Simulation summary

Compound; Space group; System; Theory; Remark; Result
LaCu2Zn4; I4/mmm; -; r2SCAN; -; "lanthanum electric field gradient (Vzz) -3.12 ×10²¹ V/m²; asymmetry parameter of the electric field gradient at La 0.00; abs(CQ) for La 15.5 MHz; highest-frequency La NQR line 3.33 MHz; copper electric field gradient (Vzz) -1.83 ×10²¹ V/m²; asymmetry parameter of the electric field gradient at Cu 0.00"
MgV4S8; #216; -; r2SCAN; -; effective mass of electrons 4.10 mₑ
Sr2CoTaO6; #225; Ni incorporated on the Ta sublattice (Ni_Ta); r2SCAN with HSE06 band edges; further charges may be stable; "number of unpaired spins in charge state -1 2; number of unpaired spins in charge state -2 3; number of unpaired spins in charge state -3 2"
TlTmIn2Cl6; #148; -; r2SCAN+rVV10; -; "me* in the ab plane 1.4 mₑ; electron effective mass me* along the c direction 0.44 mₑ"
BaSnN2; #122; -; HSE06; -; computed band gap Eg 2.52 eV
CaAlSi; #194; -; r2SCAN; -; "aluminum electric field gradient (Vzz) 1.57 ×10²¹ V/m²; asymmetry parameter of the electric field gradient at Al 0.00; abs(CQ) for Al 5.56 MHz; highest-frequency Al NQR line 1.67 MHz; silicon electric field gradient (Vzz) -0.10 ×10²¹ V/m²; asymmetry parameter of the electric field gradient at Si 0.00"
Sr2Rh4PtB4(0 1 0) slab; #69; a half-occupied layer of Sr2Pt termination above 2 B; r2SCAN; -; "shift of the outer Sr atoms toward the vacuum, relative to the slab midplane -0.10 Å; shift of the outer Pt atoms toward the vacuum, relative to the slab midplane -0.08 Å"
Tl2SnTe; #122; -; PET-OMat-S (machine-learned potential); -; V/N 41.2 Å³ per atom
tungsten digermanide; #139; holes; r2SCAN + spin-orbit coupling; The undoped crystal's own electrons and holes change the coefficient by 10 μV/K or more up to 10²¹ per cm³ at 300 K, up to 10²¹ at 600 K and up to 10²¹ at 900 K, and the second set's often at heavier doping and lower temperature too. Those values, of which some even have their sign reversed, hang on the overlap, and on giving electrons and holes the same relaxation time. HSE06 gives these bands no gap; "thermoelectric power (TEP) at 300 K with doping of 1e+18 per cubic centimetre -6 μV K⁻¹; thermoelectric power (TEP) at 300 K with doping of 1e+19 per cubic centimetre -5 μV K⁻¹; thermoelectric power (TEP) at 300 K with doping of 1e+20 per cubic centimetre -3 μV K⁻¹; thermoelectric power (TEP) at 300 K with doping of 1e+21 per cubic centimetre 10 μV K⁻¹"
Cr23C6; #225; -; r2SCAN; -; "volume-normalised absorption cross-section of a small spherical particle in water over 400–700 nm 8.7 μm²/μm³; volume-normalised absorption cross-section of a small spherical particle in water over 700–1350 nm 3.3 μm²/μm³"
TiV2Pd; #131; -; r2SCAN; -; compression modulus 146 GPa
SrZnPuO5; #15; -; r2SCAN+U; -; "abs(CQ) for Zn 14.6 MHz; highest-frequency Zn NQR line 4.10 MHz"